* Y3AlN4 (space group R3m): WC formation energy -1.61 eV per atom
* Bi₂₅O₃₈ (space group P1): r²SCAN elastic constant (C11) 73.0 GPa, elastic constant (C12) 24.8 GPa, elastic constant (C13) 28.5 GPa, elastic constant (C22) 76.8 GPa, elastic constant (C23) 17.6 GPa, elastic constant (C33) 75.6 GPa